DFT results

LiMgAlSi$_3$As$_6$ (P2$_1$, no. 4) by r2SCAN → unit-cell volume 1068 Å³, number of atoms in the cell 48, volume per atom 22.25 Å³
Sr$_2$SnBiO$_6$ (Fm$\bar{3}$m, no. 225) by MACE-MPA-0 (machine-learned potential) → unit-cell volume 614.3 Å³, number of atoms in the cell 40, volume per atom 15.36 Å³
Mg$_4$AgIn$_5$ (P4/mmm, no. 123) by PET-MAD-S 1.6 (machine-learned potential) → unit-cell volume (10 atoms) 219.3 Å³
TaPd$_2$Cu (I4/mmm, no. 139) by vdW-DF3-opt2 → unit-cell volume 116.2 Å³, number of formula units Z 2
Be$_6$Mn$_8$Si$_6$O$_{24}$SeS (P23, no. 195) by PBEsol (remark: not the ground state) → unit-cell volume 567.2 Å³, number of atoms in the cell 46, volume per atom 12.33 Å³
Zn$_3$Hg$_3$Se$_2$Te$_4$ (P3m1, no. 156) by PBEsol → unit-cell volume 350.6 Å³, number of atoms in the cell 12
ZrVS$_2$Se$_2$ (P$\bar{6}$m2, no. 187) by r²SCAN+D3(BJ) → unit-cell volume (Z = 1) 128.0 Å³
Ag3Zn2In (Pmmn) by r2SCAN → unit-cell volume (12 atoms) 206.0 Å³
Ra2La2Fe4O11 (Cmmm) by r²SCAN+U → unit-cell volume (38 atoms) 506.2 Å³, volume per atom 13.32 Å³
Bi2FeMoO7 (Cc) by r²SCAN+rVV10 → unit-cell volume 580.4 Å³, number of atoms in the cell 44
CaAl$_3$Zn (I4mm, no. 107) by AM05 → unit-cell volume 194.1 Å³, number of formula units Z 2
ordered GeSc$_2$Se$_{1.5}$Te$_{2.5}$ (R3m, no. 160) by LDA → unit-cell volume (hexagonal axes) 1068 Å³, number of atoms in the cell 42